Simulation summary

Task: estimate the DFT-PBEsol result for Ga3P2As (space group I-4m2).
Answer: cell volume (Z = 2) 250.9 Å³

Task: estimate the DFT (r2SCAN) result for Fe3Al (space group Fm-3m) (remark: doubtful).
Answer: cell volume (16 atoms) 193.2 Å³

Task: estimate the r²SCAN+rVV10 result for V$_2$O$_5$ (space group P4/n, No. 85).
Answer: cell volume 168.8 Å³ and number of atoms in the cell 14

Task: estimate the DFT (r2SCAN) result for K$_2$Ti$_5$Te$_8$ (space group Pm, No. 6).
Answer: cell volume (15 atoms) 423.0 Å³

Task: estimate the DFT-PBEsol result for full-Heusler MnCo$_2$Si.
Answer: cell volume (Z = 4) 173.4 Å³

Task: estimate the DFT (r2SCAN) result for RbAu2 (space group Fd-3m).
Answer: cell volume (Z = 8) 573.8 Å³

Q: What does PET-OMAD-S (machine-learned potential) give for BaZrWN$_4$ (space group P2$_1$/m, No. 11)?
A: The cell volume is 234.0 Å³ and the number of formula units Z is 2.

Q: What does hybrid DFT (HSE06) give for Cs$_2$Ag$_2$ZrSe$_4$ (space group C222, No. 21)?
A: The cell volume (Z = 2) is 592.4 Å³ and the volume per atom is 32.91 Å³.

Q: What does DFT (r2SCAN) give for Mn$_5$B$_3$ (space group I4/mcm, No. 140)?
A: The cell volume is 291.5 Å³, the number of atoms in the cell is 32 and the volume per atom is 9.110 Å³.

Q: What does DFT (r2SCAN) give for NaNbO$_2$ (space group P6$_3$/mmc, No. 194)?
A: The cell volume is 87.12 Å³ and the number of formula units Z is 2.

Q: What does hybrid DFT (HSE06) give for Sr$_5$N$_2$Se$_2$ (space group C2/m, No. 12)?
A: The cell volume (Z = 2) is 476.7 Å³.

Q: What does PBE+D3(BJ) give for LiInPBr (space group R3m, No. 160)?
A: The cell volume (hexagonal axes, 12 atoms) is 272.5 Å³.

Task: estimate the hybrid DFT (HSE06) result for K3Mg2BiO6 (space group C2/m).
Answer: cell volume 326.8 Å³ and number of formula units Z 2

Q: What does PET-OMat-S (machine-learned potential) give for ordered Mg$_{0.5}$Hg$_{0.5}$Se (space group P4/mmm, No. 123)?
A: The cell volume (4 atoms) is 91.82 Å³.

Q: What does r²SCAN+rVV10 give for MoTeSe (space group P-6m2, No. 187)?
A: The cell volume (6 atoms) is 138.1 Å³.

Q: What does r²SCAN+rVV10 give for CuSn$_2$O$_3$ (space group P-1, No. 2)?
A: The cell volume is 956.9 Å³ and the number of formula units Z is 12.

Q: What does DFT (r2SCAN) give for Nb$_2$Mo (space group P4/mmm, No. 123)?
A: The cell volume is 102.6 Å³ and the number of formula units Z is 2.

Task: estimate the r²SCAN+rVV10 result for GdCuGa$_3$ (space group I4mm, No. 107).
Answer: cell volume 175.6 Å³ and number of atoms in the cell 10

Q: What does DFT (r2SCAN) give for Al3GaB8 (space group Fmmm)?
A: The cell volume is 415.9 Å³ and the number of formula units Z is 4.

Q: What does DFT-PBEsol give for Yb$_2$NbAsO$_8$ (space group I-4m2, No. 119)?
A: The cell volume (Z = 2) is 315.9 Å³ and the volume per atom is 13.16 Å³.

Task: estimate the PW91 result for trigonal BaSi$_2$.
Answer: cell volume (3 atoms) 78.06 Å³ and volume per atom 26.02 Å³

Task: estimate the DFT-PBE result for AgNaSe (space group Pnma).
Answer: cell volume 263.2 Å³ and number of atoms in the cell 12

Q: What does DFT (r2SCAN) give for Ni$_3$GeB (space group Im-3, No. 204)?
A: The cell volume is 440.4 Å³, the number of atoms in the cell is 40 and the volume per atom is 11.01 Å³.

Task: estimate the hybrid DFT (HSE06) result for LaMgAuAg (space group R3m, No. 160).
Answer: cell volume (hexagonal axes, Z = 3) 287.0 Å³

Q: What does DFT (LDA) give for 2H-SiGe?
A: The cell volume is 82.86 Å³, the number of formula units Z is 2 and the volume per atom is 20.71 Å³.

Task: estimate the hybrid DFT (HSE06) result for Mg$_2$Pd$_2$Al (space group Immm, No. 71).
Answer: cell volume (Z = 2) 174.7 Å³

Q: What does r²SCAN+rVV10 give for Na$_4$Ba$_3$S$_5$ (space group R-3m, No. 166)?
A: The cell volume (hexagonal axes, 36 atoms) is 994.7 Å³ and the volume per atom is 27.63 Å³.

Task: estimate the vdW-DF-cx result for HfCo$_6$Ge$_4$Si$_2$ (space group P-6m2, No. 187).
Answer: cell volume (Z = 1) 164.0 Å³

Q: What does r²SCANh give for Cu2CdTiS2Se2 (space group Fmm2)?
A: The cell volume is 691.9 Å³ and the number of formula units Z is 4.

Q: What does r²SCAN-L give for Cs$_2$HfF$_6$ (space group P-3m1, No. 164)?
A: The cell volume (9 atoms) is 172.5 Å³.

Task: estimate the HSEsol result for CdGeN$_2$ (space group Pmc2$_1$, No. 26).
Answer: cell volume (Z = 2) 101.8 Å³

Q: What does DFT-PBEsol give for Pt$_3$Pb$_3$Se$_5$Te (space group P3m1, No. 156)?
A: The cell volume (Z = 1) is 279.7 Å³.